Calculated properties

r2SCAN+rVV10 gives Th(SO4)(TeO3) (P21/c, #14) a monolayer ionization potential of 8.20 eV, an electron affinity EEA of the free-standing monolayer of 3.80 eV, a monolayer thickness excluding van der Waals radii of 8.23 Å, a d_interlayer (bulk) of 7.02 Å and a minimum interlayer atom–atom distance of 2.97 Å.

r²SCAN predicts that Y3Ga5SnO14 (P321, #150) has a maximum electronic contribution to the Pockels coefficient of 0.69 pm/V.